Simulation summary

GGA-PBEsol gives KO₂Sb (No. 15) a volume of the unit cell (16 atoms) of 297.3 Å³.
rev-vdW-DF2 predicts that Cl₆FeGa (No. 146) (remark: doubtful: the run may have ended in a false, metastable or unconverged electronic or spin state) has a unit cell volume (hexagonal axes, Z = 3) of 514.9 Å³ and a volume per atom of 21.45 Å³.
SevenNet-0 (machine-learned potential) gives Hf₃Ru₄Zn (No. 166) a unit-cell volume (hexagonal axes, 24 atoms) of 391.4 Å³.
r²SCAN gives CaLiO₄P (No. 159) a unit cell volume (42 atoms) of 485.5 Å³.
r²SCAN gives pyrolusite (MnO₂) a volume of the unit cell (6 atoms) of 54.96 Å³ and a volume per atom of 9.160 Å³.
GGA-PBEsol predicts that AsSYZr (No. 160) has a cell volume (hexagonal axes, 12 atoms) of 241.4 Å³ and a volume per atom of 20.12 Å³.
rev-vdW-DF2 gives LaAl3 (Pmmn) a unit cell volume of 177.9 Å³ and a number of formula units Z of 2.
mBEEF predicts that Be₃S₃Se₂Zn₂ (No. 160) has a cell volume (hexagonal axes) of 531.5 Å³, a number of formula units Z of 3 and a volume per atom of 17.72 Å³.
SCAN predicts that Al₄As₄GaSb (No. 119) has a volume of the conventional unit cell of 480.6 Å³ and a number of formula units Z of 2.
PET-OMAD-S (machine-learned potential) predicts that Pd5Al (Pmmn) has a unit cell volume (12 atoms) of 171.9 Å³.
HSEsol predicts that Ga₂HgSe₄ (No. 121) has a unit cell volume of 349.0 Å³ and a number of formula units Z of 2.
GGA-PBEsol gives OSeTiTl (No. 25) a unit cell volume (4 atoms) of 88.63 Å³ and a volume per atom of 22.16 Å³.
vdW-DF-cx predicts that LaO₆SbTa (No. 149) has a unit-cell volume of 132.6 Å³, a number of formula units Z of 1 and a volume per atom of 14.73 Å³.
PET-MAD-S 1.6 (machine-learned potential) gives Al₂C₄Ta₃Ti₃ (No. 164) a cell volume V of 155.3 Å³ and a number of formula units Z of 1.
r²SCAN gives Al₂AuCu₂PtSc₂ (No. 115) a volume of the conventional unit cell (8 atoms) of 126.1 Å³.
r²SCAN predicts that Hf₄N₅Y (No. 194) has a conventional cell volume (Z = 2) of 244.4 Å³.